Calculated properties

[r2SCAN+rVV10] Mg3Ga (#221): unit cell volume (4 atoms) = 79.72 Å³
[HSEsol] LiSr2SiH (#194): cell volume V (Z = 2) = 226.5 Å³
[PW91] TiNbC2 (#123): volume of the unit cell (Z = 1) = 42.97 Å³, volume per atom = 10.74 Å³
[r2SCAN] Ba2Ca2Sb2O (#139): volume of the unit cell = 427.0 Å³, number of atoms in the cell = 14
[r2SCAN] SmPd2Ga (Pnma): unit cell volume = 300.0 Å³, number of atoms in the cell = 16
[PBE] ZrTiSi4 (F222): conventional cell volume (24 atoms) = 372.2 Å³
[r2SCAN] Mg5SeS4 (#12): unit cell volume = 363.6 Å³, number of formula units Z = 2
[PET-MAD-S 1.6 (machine-learned potential)] LiCu2Sn (#194): cell volume = 119.8 Å³, number of formula units Z = 2
[r2SCAN] ordered Zr0.5Hf0.5O2 (#119): unit cell volume (12 atoms) = 169.2 Å³
[PET-OMAD-S (machine-learned potential)] Sc6LiCd2Ga3 (#71): cell volume V (24 atoms) = 462.6 Å³
[r2SCAN] AuCu3-type lanthanum tristannide: cell volume V = 110.6 Å³, number of atoms in the cell = 4, volume per atom = 27.64 Å³
[MACE-MPA-0+D3(BJ) (machine-learned potential)] Ga4AlP4Sb (#8): unit cell volume (20 atoms) = 432.9 Å³